DFT results

Fe₂Ir₃ (R3̄m) | PET-OMat-S (machine-learned potential) | unit-cell volume (hexagonal axes) 204.0 Å³ | number of formula units Z 3
Si (P42/ncm) | DFT-r2SCAN | unit-cell volume (12 atoms) 250.1 Å³ | volume per atom 20.84 Å³
Sr₄Ir₂Pt₂CN₃ (Fmmm) | DFT-r2SCAN | unit-cell volume 909.6 Å³ | number of formula units Z 4 | volume per atom 18.95 Å³
HfZrSnTe₆ (P312) | rVV10 | unit-cell volume 293.5 Å³ | number of atoms in the cell 9
PuGe₃ (Pm3̄m) | DFT-r2SCAN (remark: not the ground state) | unit-cell volume (Z = 1) 77.30 Å³ | volume per atom 19.32 Å³
Mn₂TiGa (Fm3̄m) | DFT-r2SCAN | unit-cell volume 227.8 Å³ | number of formula units Z 4
PtSb₂ (P3̄m1) | r2SCAN+rVV10 | unit-cell volume 70.65 Å³ | number of atoms in the cell 3 | volume per atom 23.55 Å³
ScTiAlB₂ (Amm2) | DFT-r2SCAN | unit-cell volume 124.0 Å³ | number of atoms in the cell 10
YSeF (P6̄m2) | DFT (LDA) | unit-cell volume (3 atoms) 51.49 Å³
Na₁₃AgNi₂O₉ (P3) | PBE+U | unit-cell volume (25 atoms) 362.5 Å³
TaMnB (Pnma) | DFT-r2SCAN | unit-cell volume (12 atoms) 135.7 Å³
RbClF₆ (R3̄m) | DFT-r2SCAN | unit-cell volume (hexagonal axes, Z = 3) 377.7 Å³ | volume per atom 15.74 Å³
Mn2HfTiO6 (R3) | MACE-MPA-0 (machine-learned potential) | unit-cell volume (hexagonal axes) 360.6 Å³ | number of atoms in the cell 30
Ir₄Ni₂Pd₃ (Immm) | DFT-r2SCAN | unit-cell volume 246.0 Å³ | number of atoms in the cell 18
TiFe₄ZnSi₂ (P4/mmm) | DFT-r2SCAN | unit-cell volume (8 atoms) 90.80 Å³
Be₂Br₃Cl (P1) | rVV10 | unit-cell volume 151.3 Å³ | number of formula units Z 1
BaPd₄O₈ (R3̄m) | SevenNet-l3i5 (machine-learned potential) | unit-cell volume (hexagonal axes, 39 atoms) 630.9 Å³
Fe₆InGe (P4/mmm) | DFT-PBEsol | unit-cell volume (8 atoms) 98.86 Å³
ordered AgGaS₀.₅Se₁.₅ (P1) | PET-OMat-S (machine-learned potential) | unit-cell volume 397.3 Å³ | number of atoms in the cell 16 | volume per atom 24.83 Å³
V4CdO10 (Amm2) | DFT-PBEsol | unit-cell volume 441.5 Å³ | number of atoms in the cell 30
LaYAu₄ (C2/m) | DFT-r2SCAN | unit-cell volume 272.9 Å³ | number of formula units Z 2 | volume per atom 22.74 Å³
Cu₂Ni₄Sn₃Sb₃ (R32) | PET-OMat-S (machine-learned potential) | unit-cell volume (hexagonal axes) 645.6 Å³ | number of formula units Z 3 | volume per atom 17.93 Å³
ordered Ti₀.₅Zr₀.₅O₂ (P4̄m2) | PBE+U | unit-cell volume (6 atoms) 65.44 Å³
Ag₂SbAlSe₄ (I4̄) | PET-OMat-S (machine-learned potential) | unit-cell volume (Z = 2) 454.9 Å³ | volume per atom 28.43 Å³
BaPtPuS₃ (Cmcm) | DFT-r2SCAN | unit-cell volume 561.4 Å³ | number of formula units Z 4
baddeleyite-type HfO₂ | DFT-HSE06 | unit-cell volume 136.2 Å³ | number of formula units Z 4
MoN (P6₃/mmc) | DFT-HSE06 | unit-cell volume 78.13 Å³ | number of atoms in the cell 8 | volume per atom 9.767 Å³
SrZnGa₂S₅ (P2₁2₁2₁) | DFT-r2SCAN | unit-cell volume (Z = 4) 810.0 Å³
Th₂S₃ (Pnma) | B3LYP | unit-cell volume 490.2 Å³ | number of formula units Z 4
In₄BiTe₂ (C2/m) | r2SCAN+rVV10 | unit-cell volume 457.0 Å³ | number of atoms in the cell 14 | volume per atom 32.64 Å³
Na2Zr(OH)6 (R-3) | r2SCAN+rVV10 | unit-cell volume (hexagonal axes, Z = 3) 427.9 Å³ | volume per atom 9.510 Å³
Ba₃Ag₄Bi₄ (Immm) | DFT-r2SCAN | unit-cell volume 668.6 Å³ | number of formula units Z 2